First-principles data

HSE12 gives Ca2OsBiO6 [R-3, no. 148] ((0001) biaxial strain, ε∥ = -3%, ε⊥ = 0) (remark: doubtful: the result may have an error that comes from the set-up or the analysis) a strong-absorption edge at α = 10 × 10⁴ cm⁻¹ of 2.992 eV, a spectral reflectance at 589 nm of 18.09 %, a refractive index at 589 nm of 2.480, an optical constant k at λ = 589 nm of 0.000, a refractive index at 193 nm of 1.971 and an optical constant k at λ = 193 nm of 0.939. r2SCAN gives GeB4O7 [Pmn21, no. 31] an elastic modulus c44 of 103 GPa, an elastic modulus c55 of 119 GPa and an elastic modulus c66 of 130 GPa. r2SCAN gives NiPt5(131) [Cmmm, no. 65] (NiPt5 termination above NiPt5) an azimuthally averaged tensile surface stress of 4.1 N/m. HSE06 with spin–orbit coupling gives electrons in BaSrAg2P2 [P-3m1] a peak relaxation-time-normalized power factor at room temperature of 22 ×10¹⁰ W/(m K² s), a peak relaxation-time-normalized power factor at 600 K of 41 ×10¹⁰ W/(m K² s) and a peak relaxation-time-normalized power factor at 900 K of 61 ×10¹⁰ W/(m K² s). r²SCAN with HSE06 band edges predicts that an Al-for-Ti substitution (Al_Ti) in Ruddlesden-Popper distrontium titanate (Δμ at the growth limit of lowest defect ΔHf) (remark: further charges may be stable) has an E_form at the VBM (q = +1) of 0.91 eV. r2SCAN gives LaPd3Si2 [C2/m, no. 12] a plasma energy of 2.77 eV, a root-mean-square Fermi velocity of 3.44 ×10⁵ m/s, a ρλ of 24.2 ×10⁻¹⁶ Ω m², a ħω_p,min of 2.38 eV, a plasma frequency along the direction where it is highest of 3.19 eV and a product of bulk resistivity and mean free path (ρ0λ) along the optimal axis of 19.1 ×10⁻¹⁶ Ω m². r2SCAN predicts that CsBeF3 [Pnma, no. 62] has an ωLO,max of 994 cm⁻¹. r²SCAN+U gives Na3VSiO4(BO3) [P21/m, no. 11] a 3d-projected electron count per V site in the occupied bands of 2.9, a barycentre of the filled part of the V 3d band referenced to the valence band edge Ev of -3.51 eV, a 3p-projected electron count per Si site in the occupied bands of 0.9, a barycentre of the filled part of the Si 3p band referenced to the valence band edge Ev of -5.15 eV, a 2p-projected electron count per B site in the occupied bands of 1.1 and a barycentre of the filled part of the B 2p band referenced to the valence band edge Ev of -4.72 eV.